NaSrAlF6 (space group P312)
functional: optB88-vdW
minimum optical phonon frequency ω_min at the Γ point (imaginary modes negative): 13.54 cm-1